DFT results

MnNiBr4 [P4/nbm, no. 125] / GGA-PBEsol / unit cell volume (12 atoms): 274.6 Å³